Crystal, Space group, Functional, Result
γ-CuI, #216, GFN1-xTB (tight binding), unit cell volume (8 atoms) 237.4 Å³
Pb2Bi2Te5, #164, r²SCAN+rVV10, unit cell volume 317.0 Å³; number of atoms in the cell 9
WMoSi4, C2/m, GGA-PBEsol, conventional cell volume 159.6 Å³; number of formula units Z 2
Mg4SSeTe2, #160, r²SCAN, "volume of the unit cell (hexagonal axes, 24 atoms) 693.2 Å³; volume per atom 28.88 Å³"
Zn2Sc2S5, #164, vdW-DF-C09, unit cell volume (9 atoms) 165.3 Å³
CsLiAc2S4, #63, r²SCAN+rVV10, unit cell volume 961.9 Å³; number of atoms in the cell 32
CaSn2Sb2, #166, r²SCAN+rVV10, "volume of the conventional unit cell (hexagonal axes, Z = 3) 455.9 Å³; volume per atom 30.39 Å³"
Tl2BaSe2, R-3m, r²SCAN+rVV10, "unit cell volume (hexagonal axes, Z = 3) 499.8 Å³"